Simulation summary

r2SCAN+U gives BaK₂MnO₈V₂ (space group #164) a magnetization M of 0.36 μB/atom.

r2SCAN with HSE06 band edges gives S on Zn's site in CdZnS2 (space group Pna21) a ZPL energy for hole capture by the -1 charge state of 1.91 eV, a lattice relaxation energy for hole capture by the -1 charge state of 0.95 eV, an avg. phonon energy (h⁺ capture at q = -1) of 20 meV, a lower bound on the Huang–Rhys factor S for hole capture in charge state -1 of 48.4, a classical barrier for nonradiative hole capture in charge state -1 of 0.24 eV and a free-to-bound emission peak (radiative hole capture, initial q = -1) of 0.96 eV.

r2SCAN+SOC gives valence-band holes in AgCaP (space group #189) (remark: The undoped crystal's own electrons and holes change the coefficient by 10 μV/K or more up to 10¹⁸ per cm³ at 300 K, up to 10¹⁹ at 600 K and up to 10¹⁹ at 900 K, and the second set's often at heavier doping and lower temperature too. Those values hang on the gap, and on giving electrons and holes the same relaxation time. r2SCAN usually makes a gap too narrow. HSE06 gives these bands a gap of 0.18 eV) a Seebeck coefficient at 900 K and a carrier concentration of 1e+18 cm⁻³ of 20 uV/K, a Seebeck coefficient at 900 K and a carrier concentration of 1e+19 cm⁻³ of 71 uV/K and a Seebeck coefficient at 900 K and a carrier concentration of 1e+20 cm⁻³ of 99 uV/K.

r²SCAN predicts that SrBi4Si3O13 (space group P63) has a highest longitudinal piezoelectric constant e of 1.57 C/m2, a longitudinal d_max of 13.2 pC/N, a maximum shear piezoelectric coefficient d of 11.0 pC/N, a hydrostatic piezoelectric strain coefficient (magnitude) of 11.5 pC/N, a maximum longitudinal piezoelectric voltage coefficient of 58.3 mV m/N and a maximum k_t² of 8.8 %.

r²SCAN gives HfN₆Sc₃Zr₂ (space group #12) a N 2p orbital occupancy per atom of 4.2 and a barycentre of the filled part of the N 2p band referenced to the Fermi energy of -4.82 eV.

r²SCAN gives the 193Ir Mössbauer spectrum of Hf3Ir5 (space group Cmmm) a mean isomer shift δ with respect to metallic iridium of 0.54 mm/s.

SevenNet-0 (machine-learned potential) predicts that ordered Hf₁.₅Zr₀.₅N (space group #38) has a lowest q = 0 optical phonon frequency ν_opt (minus sign if imaginary) of -26.90 cm-1.

r2SCAN+U gives CaMnO₁₂P₃Ti (space group #9) (remark: without LO-TO splitting) a maximum zone-center phonon frequency (no LO-TO splitting) of 1196 cm-1.

LDA predicts that Al₂O₅Pb₂ (space group #71) has a direction-averaged hole mass mh (harmonic mean) of 1.855 m0.

HSE06 predicts that Co2Ti3V(PO4)6 (space group P1) has a size of the largest magnetic moment inside any cobalt atomic sphere of 2.69 Bohr magnetons, a size of the largest magnetic moment inside any vanadium atomic sphere of 1.51 Bohr magnetons and a size of the largest magnetic moment inside any titanium atomic sphere of 0.56 Bohr magnetons.

r²SCAN predicts that C₃N₃OTl (space group #15) has a hole effective mass at 7 degrees from the direction perpendicular to the bc plane of 0.96 m0, a hole effective mass along the b axis of 14 m0 and a hole eff. mass (7° from c) of 16 m0.

HSE06+D3 gives ordered HfS₂Br₀.₅Cl₁.₅ (space group #1) a highest Γ-point phonon frequency of the simulation cell of 572.6 cm-1 and a formation energy referenced to the P1̄ phases of HfS₂Br₂ and HfS₂Cl₂ of 1.602 meV/atom.

r2SCAN+rVV10 predicts that Ba₂BiInO (space group #11) has a volume per atom of 32.8 A^3/atom.

r2SCAN+rVV10 predicts that Na2InNpSe4 (space group P2/m) has a magnitude of ms(Np) with SOC of 3.49 Bohr magnetons and a total spin magnetic moment with spin-orbit coupling of 3.79 μB per formula unit.

r2SCAN+rVV10 predicts that a self-trapped hole in Sr4Se3S (space group R-3m) (remark: no self-trapped carrier was found) has a self-trapping energy of 0.00 eV.

r²SCAN gives BaCa₆Sr₅ (space group #71) a magnetisation μ0M of 0.029 T and a DOS spin polarization at EF of -19 %.

spin-polarised G0W0 from r2SCAN+U predicts that In₃O₆V (space group #148) (start: r²SCAN+U) has an energy of the lowest unoccupied d state above the CBM (G0W0 from r2SCAN+U) of 1.34 eV.

LAK predicts that paraelectric CsH₂O₄P has a G_iso of 10.8 GPa, an isotropic Young's modulus of 28.5 GPa, a Poisson's ratio (polycrystalline average) of 0.324, a c11 of 83.1 GPa, a c12 of 18.7 GPa and a c13 of 11.7 GPa.

r2SCAN+U predicts that CrMgO₆Y₂ (space group #2) has an energy above the ground-state hull of 54 meV/atom and a ρ of 5.29 g/cm³.

r2SCAN+rVV10 gives BaMgBiSb (space group I4/mmm) a shortest Mg–Sb bond length of 2.89 Å, a shortest Bi–Bi distance of 3.27 Å and a shortest Ba–Bi bond length of 3.64 Å.

r²SCAN predicts that Gd₂Ge₂O₇ (space group #227) has a phonon free energy at 50 K of 69 meV/atom, a phonon free energy at 100 K of 67 meV/atom, a phonon free energy at 200 K of 59 meV/atom, a phonon free energy at 298 K of 44 meV/atom, a phonon free energy at 600 K of -39 meV/atom and a phonon free energy at 1000 K of -204 meV/atom.

r2SCAN+rVV10 predicts that As₅ITe₇ (space group #8) has an energy above the ground-state hull of 29 meV/atom, a cohesive energy Ec of 2.64 eV/atom, a ρ of 5.86 g/cm³ and a ΔEf with SOC of -0.002 eV/atom.

r²SCAN gives As₂CaPd₂ (space group #123) a hyperbolic window width of 0.00 eV and a mean ε2 over 800–2500 nm (interband only, no Drude term) of 23.

r²SCAN predicts that the (11-1) surface of ZnSnSbP (space group Cc) (remark: may be polar) has a specific surface energy of 0.67 J/m².